Task: estimate the r²SCAN result for AlVO₄ (Cmcm, No. 63) (T = 300 K).
Answer: phonon frequency at which cumulative κ_lat reaches 50% of the total 119 cm^-1 and phonon frequency at which cumulative κ_lat reaches 90% of the total 306 cm^-1

Q: What does r²SCAN give for CuAlHfS₄ (Imma, No. 74) (T = 300 K)?
A: The phonon frequency at which cumulative κ_lat reaches 50% of the total is 38 cm^-1 and the phonon frequency at which cumulative κ_lat reaches 90% of the total is 122 cm^-1.

Task: estimate the r²SCAN+U result for BaCr₂O₄ (Pmmn, No. 59) (T = 600 K).
Answer: phonon frequency at which cumulative κ_lat reaches 50% of the total 153 cm^-1 and phonon frequency at which cumulative κ_lat reaches 90% of the total 294 cm^-1

Q: What does r²SCAN give for InSi₂₃ (Pm3̄n, No. 223) (T = 600 K)?
A: The phonon frequency at which cumulative κ_lat reaches 50% of the total is 84 cm^-1 and the phonon frequency at which cumulative κ_lat reaches 90% of the total is 234 cm^-1.

Task: estimate the r²SCAN result for Mg₂GaCr₃S₈ (R3̄m, No. 166) (T = 600 K).
Answer: phonon frequency at which cumulative κ_lat reaches 50% of the total 54 cm^-1 and phonon frequency at which cumulative κ_lat reaches 90% of the total 160 cm^-1

Task: estimate the r²SCAN result for Na4BeAlSi4O12Cl (I-4) (at 600 K).
Answer: phonon frequency at which cumulative κ_lat reaches 50% of the total 58 cm^-1 and phonon frequency at which cumulative κ_lat reaches 90% of the total 426 cm^-1

Q: What does r²SCAN+U give for Y2MnF8 (C2/m) (at 300 K)?
A: The phonon frequency at which cumulative κ_lat reaches 50% of the total is 66 cm^-1 and the phonon frequency at which cumulative κ_lat reaches 90% of the total is 230 cm^-1.

Task: estimate the r²SCAN+U+rVV10 result for O1-NiO₂ (T = 600 K).
Answer: phonon frequency at which cumulative κ_lat reaches 50% of the total 184 cm^-1 and phonon frequency at which cumulative κ_lat reaches 90% of the total 346 cm^-1

Q: What does r²SCAN give for ordered Sr₀.₅Ca₀.₅F₂ (I4₁/amd, No. 141) (T = 600 K)?
A: The phonon frequency at which cumulative κ_lat reaches 50% of the total is 71 cm^-1 and the phonon frequency at which cumulative κ_lat reaches 90% of the total is 230 cm^-1.

Task: estimate the r²SCAN result for scheelite-type ZrGeO₄ (T = 600 K).
Answer: phonon frequency at which cumulative κ_lat reaches 50% of the total 102 cm^-1 and phonon frequency at which cumulative κ_lat reaches 90% of the total 299 cm^-1

Task: estimate the r²SCAN result for Na₂ZnGeO₄ (Pc, No. 7) (T = 600 K).
Answer: phonon frequency at which cumulative κ_lat reaches 50% of the total 52 cm^-1 and phonon frequency at which cumulative κ_lat reaches 90% of the total 152 cm^-1

Task: estimate the r²SCAN result for MgPt3O6 (Cmmm) (at 300 K).
Answer: phonon frequency at which cumulative κ_lat reaches 50% of the total 76 cm^-1 and phonon frequency at which cumulative κ_lat reaches 90% of the total 177 cm^-1

Task: estimate the r²SCAN+rVV10 result for Y₂Ti₂O₅Te₂ (I4/mmm, No. 139) (T = 300 K).
Answer: phonon frequency at which cumulative κ_lat reaches 50% of the total 54 cm^-1 and phonon frequency at which cumulative κ_lat reaches 90% of the total 288 cm^-1

Task: estimate the r²SCAN+rVV10 result for BaZnGeSe₄ (Ama2, No. 40) (T = 600 K).
Answer: phonon frequency at which cumulative κ_lat reaches 50% of the total 30 cm^-1 and phonon frequency at which cumulative κ_lat reaches 90% of the total 88 cm^-1

Task: estimate the r²SCAN result for CaAlB₃O₇ (Cmme, No. 67) (T = 600 K).
Answer: phonon frequency at which cumulative κ_lat reaches 50% of the total 160 cm^-1 and phonon frequency at which cumulative κ_lat reaches 90% of the total 680 cm^-1

Task: estimate the r²SCAN+rVV10 result for SbPoCl (P6₃mc, No. 186) (T = 300 K).
Answer: phonon frequency at which cumulative κ_lat reaches 50% of the total 35 cm^-1 and phonon frequency at which cumulative κ_lat reaches 90% of the total 99 cm^-1

Q: What does r²SCAN give for Ba2Cu(AsO4)2 (C2/m) (at 600 K)?
A: The phonon frequency at which cumulative κ_lat reaches 50% of the total is 49 cm^-1 and the phonon frequency at which cumulative κ_lat reaches 90% of the total is 381 cm^-1.